Calculated properties

B1 Ni2 O6 V1 (space group Pnma); r²SCAN+U shifted to the HSE06 gap; refractive index at 589 nm (along a) 2.33; refractive index at 589 nm (along b) 2.60; refractive index at 589 nm (along c) 2.51
Ca1 S2 Sn1 (space group P2_1/m); r²SCAN+rVV10 shifted to the HSE06 gap; refractive index at 589 nm (nearly perpendicular to the ab plane) 3.19; refractive index at 589 nm (at 4° from a) 3.57; refractive index at 589 nm (along b) 4.12
Pb2 Se3 Sr1 (space group Immm); r²SCAN shifted to the HSE06 gap + SOC; refractive index at 589 nm (along a) 4.08; refractive index at 589 nm (along b) 4.20; refractive index at 589 nm (along c) 3.93
Cr2 K1 O8 Sc1 (space group P-3m1); r²SCAN shifted to the HSE06 gap; refractive index at 589 nm (across c) 2.06; refractive index at 589 nm (along c) 2.07
C6H11ClNO2Rh (space group P-1); r²SCAN+rVV10 shifted to the HSE06 gap; refractive index at 589 nm (at 32° from a) 1.62; refractive index at 589 nm (at 49° from c) 1.80; refractive index at 589 nm (at 46° from c) 1.87
Na5 O5 Ru1 (space group C2/m); r²SCAN shifted to the HSE06 gap; refractive index at 589 nm (nearly perpendicular to the bc plane) 2.27; refractive index at 589 nm (at 5° from c) 2.31; refractive index at 589 nm (along b) 2.61
Cs2TlVOF5 (space group I4mm); r²SCAN+U shifted to the HSE06 gap; refractive index at 589 nm (across c) 1.65; refractive index at 589 nm (along c) 1.79
Al1 Ga1 Mg1 Se1 Te3 (space group P1); r²SCAN+rVV10 shifted to the HSE06 gap; refractive index at 589 nm (at 22° from b) 2.81; refractive index at 589 nm (nearly perpendicular to the bc plane) 2.84; refractive index at 589 nm (at 47° from c) 2.91
Ca1 O14 P4 V2 (space group P-1); r²SCAN+U shifted to the HSE06 gap; refractive index at 589 nm (at 40° from b) 1.68; refractive index at 589 nm (at 52° from a) 1.72; refractive index at 589 nm (at 47° from c) 1.76
Pb2AuI7 (space group P-1); r²SCAN+rVV10 shifted to the HSE06 gap; refractive index at 589 nm (at 39° from c) 2.44; refractive index at 589 nm (at 45° from b) 2.70; refractive index at 589 nm (at 48° from b) 3.54
Ag2 Cs1 P1 S4 (space group I222); r²SCAN+rVV10 shifted to the HSE06 gap; refractive index at 589 nm (along a) 2.39; refractive index at 589 nm (along b) 2.35; refractive index at 589 nm (along c) 2.29
Ba2PdIrO6 (space group C2/m); r²SCAN shifted to the HSE06 gap; refractive index at 589 nm (perpendicular to the bc plane) 2.28; refractive index at 589 nm (along b) 2.32; refractive index at 589 nm (along c) 3.26
Ag1 Na2 Pa1 Se4 (space group P2/m); r²SCAN+rVV10 shifted to the HSE06 gap; refractive index at 589 nm (along b) 2.37; refractive index at 589 nm (nearly perpendicular to the ab plane) 2.66; refractive index at 589 nm (at 6° from a) 3.79
wurtzite CdTe (space group P6_3mc); r²SCAN shifted to the HSE06 gap + SOC; refractive index at 589 nm (across c) 2.97; refractive index at 589 nm (along c) 3.00 [lab value: CdTe (F-43m): refractive index 2.67 (below the gap), refractive index 2.6 (approximate)]
CsLiCdF4 (space group P21/m); r²SCAN shifted to the HSE06 gap; refractive index at 589 nm (along b) 1.51; refractive index at 589 nm (at 18° from a) 1.51; refractive index at 589 nm (at 25° from c) 1.52
Ag1 Pa1 Rb1 Te3 (space group P2_1/m); r²SCAN+rVV10 shifted to the HSE06 gap; refractive index at 589 nm (at 29° from a) 2.62; refractive index at 589 nm (at 9° from b) 2.90; refractive index at 589 nm (at 48° from c) 2.99
Ra3ThS7 (space group Imm2); r²SCAN+rVV10 shifted to the HSE06 gap; refractive index at 589 nm (along a) 2.34; refractive index at 589 nm (along b) 2.35; refractive index at 589 nm (along c) 2.27
Cl4 Li1 V1 (space group P-1); r²SCAN+U+rVV10 shifted to the HSE06 gap; refractive index at 589 nm (at 62° from a) 1.84; refractive index at 589 nm (at 28° from a) 1.95; refractive index at 589 nm (at 28° from b) 2.07
C3H10NI (space group P2_1/m); r²SCAN+rVV10 shifted to the HSE06 gap; refractive index at 589 nm (at 37° from c) 1.72; refractive index at 589 nm (along b) 1.72; refractive index at 589 nm (at 50° from a) 1.77
Cl8 Cu1 Na6 (space group I4/mmm); r²SCAN shifted to the HSE06 gap; refractive index at 589 nm (across c) 1.62; refractive index at 589 nm (along c) 1.65
Ca1 O3 Pd1 Sr1 (space group C2/m); r²SCAN shifted to the HSE06 gap; refractive index at 589 nm (along c) 2.11; refractive index at 589 nm (perpendicular to the bc plane) 2.31; refractive index at 589 nm (along b) 2.40
Rb2TiMoN4 (space group I-4); r²SCAN shifted to the HSE06 gap; refractive index at 589 nm (across c) 2.91; refractive index at 589 nm (along c) 2.89
BaZnCm2O5 (space group I4/mcm); r²SCAN shifted to the HSE06 gap; refractive index at 589 nm (across c) 2.17; refractive index at 589 nm (along c) 2.14
Be6 N4 O1 Sr1 (space group C2/c); r²SCAN shifted to the HSE06 gap; refractive index at 589 nm (along c) 2.02; refractive index at 589 nm (along b) 2.02; refractive index at 589 nm (along a) 2.06